First-principles data

film of cubic boron phosphide (110) on tetragonal MgAs$_{4}$(100) by r2SCAN+rVV10 with HSE06 band edges => valence band offset ΔE$_{v}$ (positive if lower in MgAs$_{4}$) -0.28 eV, conduction band offset ΔE$_{c}$ (positive if lower in MgAs$_{4}$) 0.27 eV